Calculated properties

r2SCAN meta-GGA run on Ac2Ge2O7 in No. 1 finished: cell volume = 337.5 Å³, number of formula units Z = 2, volume per atom = 15.34 Å³